La2Ag3Sn2 (C2/m) / DFT-r2SCAN / C44 19.5 GPa / C55 17.0 GPa / C66 22.9 GPa / C15 0.6 GPa / C25 -11.4 GPa / C35 -4.1 GPa
Ca2As2O7 (P-1) / DFT-r2SCAN / C24 3.3 GPa / C25 -4.1 GPa / C26 -14.1 GPa / C34 -9.1 GPa / C35 10.0 GPa / C36 -10.4 GPa
Mg-Hf-Pt compound Mg3HfPt4 (Pmma) / DFT-r2SCAN / C11 269 GPa / C12 91.4 GPa / C13 97.4 GPa / C22 255 GPa / C23 108 GPa / C33 254 GPa
Y-Zn-Ga compound Y3Zn7Ga4 (C2/m) / DFT-r2SCAN / C11 181 GPa / C12 47.1 GPa / C13 25.5 GPa / C22 172 GPa / C23 58.1 GPa / C33 162 GPa
X2-Sc2SiO5 / DFT-r2SCAN / C44 75.4 GPa / C55 85.7 GPa / C66 62.3 GPa / C15 -16.6 GPa / C25 -2.1 GPa / C35 13.8 GPa
C12H8CoN8 (P-1) / r2SCAN+rVV10 / C24 2.0 GPa / C25 1.2 GPa / C26 3.6 GPa / C34 6.7 GPa / C35 -0.7 GPa / C36 4.3 GPa
MnFe3Sn2(PO4)6 (R3) / r2SCAN+U / C11 234 GPa / C12 133 GPa / C13 87.9 GPa / C33 169 GPa / C44 49.3 GPa / C14 4.5 GPa
Nb6W5Al (Immm) / DFT-r2SCAN / C11 345 GPa / C12 163 GPa / C13 171 GPa / C22 359 GPa / C23 160 GPa / C33 337 GPa